Within r²SCAN, Sr₃TaAs₃O (Pnma, orthorhombic) is found to have a κ_L along the highest-κ direction at 300 K (r2SCAN, BTE) of 4.07 W m⁻¹ K⁻¹.